Simulation summary

- ordered AlP0.5As0.5 in P3m1, +1.2% isotropic strain within the (11-20) plane: PBEsol (remark: without LO-TO splitting) highest-frequency Γ mode without LO–TO splitting 404 1/cm